First-principles data

* Sc₂Te₃ in Fddd, temperature: 300: r²SCAN c-axis κ_lat at 300 K from first-principles Boltzmann transport (r²SCAN) 3.01 W m-1 K-1
* PaRuPH in P4/nmm: r²SCAN imaginary dielectric function ε2 (interband only) at 3 eV 23, imaginary dielectric function ε2 (interband only) at 5 eV 10
* SrCa₂Ti₂O₇ in I4/mmm: r²SCAN shifted to the HSE06 gap energy at which direct absorption first reaches 1 per micrometre 4.24 eV, theoretical absorption onset energy minus bandgap 0.89 eV, energy at which direct absorption first reaches 10 per micrometre 4.50 eV, α_direct at λ = 589 nm 0.00 per μm, ideal solar conversion efficiency of a 0.5 micron thick PV cell without phonon-assisted absorption 0.1 %
* La₃Zr₃Pd₈ in R3: r²SCAN average volume per atom 21 Å³/atom